Calculated properties

Crystal, Space group, Functional, Result
NiIrCl6, #163, r2SCAN+U+rVV10, hull distance 0.0 meV atom⁻¹; total DOS at the Fermi energy 0.64 per eV per atom; band-structure Sommerfeld coefficient γ_band 12.00 mJ/(mol K²); crystallographic density Dx 4.45 g/cm³; heat of formation with spin-orbit effects included -0.783 eV per atom
ordered ZrSe0.5S1.5, #12, r2SCAN+rVV10, vibrational contribution to the entropy at 50 K 9.6 J/(mol K); vibrational contribution to the entropy at 100 K 28.8 J/(mol K); vibrational contribution to the entropy at 200 K 64.8 J/(mol K); vibrational contribution to the entropy at 298 K 90.9 J/(mol K); vibrational contribution to the entropy at 600 K 140.7 J/(mol K); vibrational contribution to the entropy at 1000 K 178.5 J/(mol K)